{"formula": "TaCoSi2", "sg": "Pmmm, No. 47", "xc": "DFT-PBE", "unit cell volume [Å³]": 53.58, "number of formula units Z": 1}
{"formula": "SnTe", "sg": "Pnma", "xc": "DFT (LDA)", "conventional cell volume [Å³]": 243.0, "number of formula units Z": 4, "volume per atom [Å³]": 30.37}
{"formula": "lanarkite (Pb2SO5)", "xc": "DFT-PBE", "unit cell volume (32 atoms) [Å³]": 532.5, "volume per atom [Å³]": 16.64}
{"formula": "GaAu11Y", "sg": "C2/m, No. 12", "xc": "DFT (r2SCAN)", "cell volume (Z = 2) [Å³]": 486.7}
{"formula": "HoMnO3", "sg": "P63cm", "xc": "PBEsol, at 300 K with vibrations, on the crystal relaxed again in that", "volume of the unit cell (Z = 6) [Å³]": 362.1, "volume per atom [Å³]": 12.07}
{"formula": "ZrPbS3", "sg": "Pnma, No. 62", "xc": "PET-OMAD-S+D3(BJ) (machine-learned potential)", "unit cell volume (20 atoms) [Å³]": 428.1}
{"formula": "CaZrO3 (calcium zirconate)", "sg": "R-3, No. 148", "xc": "rigid-ion Morse (force field)", "cell volume V (hexagonal axes, Z = 6) [Å³]": 417.6}
{"formula": "SbN2SeS", "sg": "C2/m", "xc": "PBEsol+D3(BJ)", "cell volume V (20 atoms) [Å³]": 448.4, "volume per atom [Å³]": 22.42}
{"formula": "InBiTe", "sg": "Pnma, No. 62", "xc": "HSEsol", "cell volume [Å³]": 406.2, "number of atoms in the cell": 12}
{"formula": "GaAlIn2PAs3", "sg": "Cm, No. 8", "xc": "DFT (LDA)", "unit cell volume [Å³]": 386.1, "number of formula units Z": 2, "volume per atom [Å³]": 24.13}
{"formula": "ScP3O9 (scandium metaphosphate)", "sg": "Cc, No. 9", "xc": "DFT (r2SCAN)", "volume of the conventional unit cell (52 atoms) [Å³]": 693.2, "volume per atom [Å³]": 13.33}
{"formula": "HgLi2SiTe4", "sg": "I-42m, No. 121", "xc": "DFT-PBEsol", "volume of the unit cell [Å³]": 475.4, "number of formula units Z": 2, "volume per atom [Å³]": 29.71}
{"formula": "SnGeP2", "sg": "I-42d, No. 122", "xc": "DFT-PBEsol", "cell volume V [Å³]": 345.1, "number of formula units Z": 4}
{"formula": "Ni2SiO5", "sg": "P21/c, No. 14", "xc": "r2SCAN+U", "unit cell volume (32 atoms) [Å³]": 316.8}
{"formula": "Hf2SSe3", "sg": "P3m1", "xc": "MACE-MPA-0+D3(BJ) (machine-learned potential)", "volume of the unit cell [Å³]": 139.9, "number of formula units Z": 1}
{"formula": "beta-germanium nitride", "xc": "DFT-PBEsol", "volume of the unit cell (Z = 2) [Å³]": 175.8}
{"formula": "Sr2AgLi2NaS4", "sg": "Cm, No. 8", "xc": "BEEF-vdW", "unit cell volume (20 atoms) [Å³]": 455.0}
{"formula": "MnMgSi", "sg": "P4/nmm, No. 129", "xc": "DFT (r2SCAN)", "unit cell volume [Å³]": 100.2, "number of formula units Z": 2}
{"formula": "Ni13Ce3B2", "sg": "P6/mmm, No. 191", "xc": "DFT (r2SCAN)", "cell volume [Å³]": 228.8, "number of formula units Z": 1}
{"formula": "Al5N3As2", "sg": "C2, No. 5", "xc": "DFT-PBEsol", "volume of the conventional unit cell [Å³]": 285.9, "number of atoms in the cell": 20}
{"formula": "PaN (protactinium nitride)", "sg": "P63/mmc, No. 194", "xc": "MACE-MPA-0 (machine-learned potential)", "cell volume V [Å³]": 62.07, "number of formula units Z": 2, "volume per atom [Å³]": 15.52}
{"formula": "Rh2As2SeS", "sg": "P21", "xc": "PET-OMAD-S+D3(BJ) (machine-learned potential)", "unit cell volume [Å³]": 193.7, "number of atoms in the cell": 12}
{"formula": "WIr2Te6", "sg": "P-1, No. 2", "xc": "r2SCAN+rVV10", "cell volume V (Z = 2) [Å³]": 463.3}
{"formula": "SnFeO2F2", "sg": "Pmn21, No. 31", "xc": "r2SCAN+U", "unit cell volume (Z = 2) [Å³]": 146.6}
{"formula": "OsK2ONI5", "sg": "Pnma, No. 62", "xc": "r2SCAN+rVV10", "cell volume [Å³]": 1307, "number of atoms in the cell": 40}
{"formula": "rock-salt GeSe", "sg": "Fm-3m", "xc": "DFT (LDA)", "conventional cell volume (Z = 4) [Å³]": 166.2}
{"formula": "AuIn2", "sg": "Fm-3m", "xc": "HISS", "volume of the unit cell (12 atoms) [Å³]": 280.3, "volume per atom [Å³]": 23.36}
{"formula": "Hf2CSi", "sg": "Pmmn, No. 59", "xc": "DFT-PBE", "volume of the unit cell [Å³]": 126.4, "number of formula units Z": 2, "volume per atom [Å³]": 15.80}
{"formula": "BaCaTi2O6", "sg": "P4/mmm", "xc": "DFT-PBE", "cell volume V [Å³]": 124.2, "number of formula units Z": 1}
{"formula": "USi (uranium monosilicide)", "sg": "Imma, No. 74", "xc": "DFT-PBE", "unit cell volume [Å³]": 145.1, "number of atoms in the cell": 8}
{"formula": "CoAg2Rb3F9", "sg": "C2/m, No. 12", "xc": "r2SCAN+U", "cell volume V [Å³]": 480.9, "number of formula units Z": 2}
{"formula": "Ba2YGaTe5", "sg": "Cmc21", "xc": "DFT (r2SCAN)", "volume of the unit cell (Z = 4) [Å³]": 1308}